At the r2SCAN level, the La-Al-Tl-Sn compound La3AlTl3Sn2 (Cm, no. 8) shows a volume of the conventional unit cell of 535.1 Å³ and a number of formula units Z of 2.
According to r2SCANh, Sr6Nb2O11 (P1) has a volume of the conventional unit cell (38 atoms) of 582.2 Å³ and a volume per atom of 15.32 Å³.